Simulation summary

crystal, symmetry, case, method, result
VCoRuSn, F-43m, -, r²SCAN, computed VBM–CBM gap 0.0 eV
Co2CuGe, "I4/mmm, #139", -, r²SCAN, unscreened Drude plasma energy 3.50 eV; lowest of the three principal unscreened plasma energies 3.27 eV; lowest plasmon energy 17.80 eV; localised surface plasmon Q factor (−ε1/ε2) for 633 nm light 0.10; total solar absorptance of an opaque surface 43 %; visible light transmittance of a 10 nm film 26 %
InGaAl2O6, C2/c, -, r²SCAN, shear elastic modulus 66 GPa; modulus of elasticity 168 GPa
C12H5Cl2N5O7, "P-1, #2", -, r²SCAN+rVV10, effective mass of electrons 8.50 m_e
Hf2NiRuSb2, "I-42d, #122", at 600 K, r²SCAN, upper cut-off frequency enclosing 50% of the integrated spectral thermal conductivity κ(ω) for 100 nm grains 73 1/cm; upper cut-off frequency enclosing 90% of the integrated spectral thermal conductivity κ(ω) for 100 nm grains 153 1/cm
alpha-Na3PS4(100) slab, -, -, r²SCAN+rVV10, surface energy 0.4 J m⁻²
Mn2ZnAl, "P4/mmm, #123", -, PET-OMat-S (machine-learned potential), atomic volume 13 Å³ per atom
CsH2PO2, "Pnma, #62", -, r²SCAN, mean on-site interatomic force constant (IFC) for Cs 33 N/m; mean on-site interatomic force constant (IFC) for H 137 N/m; mean on-site interatomic force constant (IFC) for P 916 N/m; mean on-site interatomic force constant (IFC) for O 328 N/m